Formula & Symmetry & Case & Functional & Remark & Result \\
\hline
monoclinic hafnia & P2$_{1}$/c & S–La defect pair ($\mathrm{S_{O}}$–$\mathrm{La_{Hf}}$) & PBE0 & the host may rearrange around La_Hf–S_O(+3); a level of La_Hf–S_O may be missing & (3+/+) level relative to the valence band maximum 2.08 eV \\
monoclinic ordered Mg$_{0.125}$Zn$_{0.875}$O & Cm & substitutional N on the O site, 2a (0.28, 0, 0.67) & HSE06 & - & (0/-) level relative to the valence band maximum 1.51 eV; (0/-) level's depth below the conduction band minimum 1.31 eV \\
cubic pyrochlore yttrium pyrogermanate & - & native O interstitial & HSE06 & - & (+/0) level relative to the valence band maximum 0.96 eV; (+/0) level's depth below the conduction band minimum 4.23 eV; (0/-) level relative to the valence band maximum 2.91 eV; (0/-) level's depth below the conduction band minimum 2.27 eV; (-/2-) level relative to the valence band maximum 3.58 eV; (-/2-) level's depth below the conduction band minimum 1.61 eV \\
cubic hafnium disulphide (HfS$_{2}$) & Fd-3m & substitutional Ta on the Hf site & HSE06 & further charges may be stable & (+/0) level relative to the valence band maximum 1.43 eV; (+/0) level's depth below the conduction band minimum 0.00 eV \\